{"compound": "tetragonal BeGa2Te4", "space_group": "I-4", "method": "r²SCAN+rVV10", "theoretical least direct gap [eV]": 1.47, "theoretical band gap with spin-orbit coupling [eV]": 0.89}
{"compound": "MgPd2Sb", "space_group": "Immm", "method": "BLYP", "volume [Å³ per atom]": 18.9}
{"compound": "PdF4", "space_group": "Fdd2", "system": "interstitial F", "method": "r²SCAN with HSE06 band edges", "zero phonon line (hole capture at charge -1) [eV]": 2.36, "emission peak if radiative (hole capture at charge -1) [eV]": 1.87}
{"compound": "URuSb", "space_group": "P-62m", "system": "121Sb Mössbauer spectrum", "method": "r²SCAN", "isomer shift against InSb (Sb) [mm/s]": 1.67, "quadrupole coupling (Sb) [mm/s]": -3.59, "field gradient Vzz (Sb) [×10²¹ V/m²]": 8.19, "field gradient's asymmetry (Sb)": 0.57}
{"compound": "orthorhombic CaNiIn4", "space_group": "Cmcm", "method": "r²SCAN", "elastic constant (C11) [GPa]": 109, "elastic constant (C12) [GPa]": 31.1, "elastic constant (C13) [GPa]": 50.9, "elastic constant (C22) [GPa]": 110, "elastic constant (C23) [GPa]": 43.0, "elastic constant (C33) [GPa]": 86.4}
{"compound": "ZrW2O8", "space_group": "P213", "system": "Al on Zr's site", "method": "r²SCAN with HSE06 band edges", "remark": "further charges may be stable", "transition level above valence band (0/-1) [eV]": 1.76, "transition level below conduction band (0/-1) [eV]": 3.42}
{"compound": "tetragonal TiCo8", "space_group": "I4/mmm", "method": "r²SCAN", "volume [Å³ per atom]": 11.2}
{"compound": "cubic Zn3BeSe4", "space_group": "P-43m", "method": "r²SCAN", "distance to the next valence band [eV]": 0.00}
{"compound": "MnF2(100) on YScO3(001)", "method": "r²SCAN+rVV10 with HSE06 band edges", "valence offset (film less substrate) [eV]": 0.69, "conduction offset (film less substrate) [eV]": -0.79}
{"compound": "CaFeB4", "space_group": "Pbam", "method": "r²SCAN", "largest spin moment within a sphere [μB]": 1.29, "best other order less best altermagnet [meV per magnetic atom]": -24}
{"compound": "orthorhombic Cu3SeS", "space_group": "Ama2", "method": "r²SCAN", "states at the Fermi level [per eV per atom]": 0.50}
{"compound": "orthorhombic Y2Ru3", "space_group": "Cmce", "method": "r²SCAN", "mean Bader charge (Y) [e]": 1.64, "mean Bader charge (Ru) [e]": -1.09}
{"compound": "hexagonal AcHS", "space_group": "P63/mmc", "system": "600 K", "method": "r²SCAN", "frequency below which heat is carried (50%) [cm-1]": 64, "frequency below which heat is carried (90%) [cm-1]": 131}
{"compound": "Pm-3m NdZn(110) on F-43m InAs(110)", "method": "r²SCAN+rVV10", "shortest distance across [Å]": 2.73, "interface dipole [eV]": -0.84}
{"compound": "tetragonal C", "space_group": "I4/mmm", "method": "rVV10", "density of states within about 0.2 eV of the Fermi level [states/eV per atom]": 0.420, "mean Fermi velocity [10⁵ m/s]": 7.717}
{"compound": "monoclinic ZnC4O4·2H2O", "space_group": "C2/c", "method": "r²SCAN", "mean longitudinal polar phonon [meV]": 55}